Sc4AgIn (C2/m) by r2SCAN → energy above the convex hull 67 meV/atom, cohesive energy 3.84 eV per atom, DOS at the Fermi level 0.48 per eV per atom, γ<sub>bare</sub> 6.78 mJ/(mol K²), mass density 4.97 g/cm3
Y<sub>2</sub>ON (#166) by r2SCAN → energy above the convex hull 27 meV/atom, cohesive energy 6.56 eV per atom, DOS at the Fermi level 0.25 per eV per atom, γ<sub>bare</sub> 2.32 mJ/(mol K²), mass density 6.08 g/cm3
Ca<sub>2</sub>ScPd<sub>2</sub> (#127) by r2SCAN → energy above the convex hull 102 meV/atom, cohesive energy 3.87 eV per atom, DOS at the Fermi level 0.64 per eV per atom, γ<sub>bare</sub> 7.50 mJ/(mol K²), mass density 4.83 g/cm3
PrCoSb<sub>2</sub> (#129) by r2SCAN → energy above the convex hull 88 meV/atom, DOS at the Fermi level 0.39 per eV per atom, γ<sub>bare</sub> 3.64 mJ/(mol K²), mass density 7.64 g/cm3, M<sub>tot</sub> (excl. 4f) 0.00 μB per formula unit, E<sub>form</sub> (SOC) -0.680 eV per atom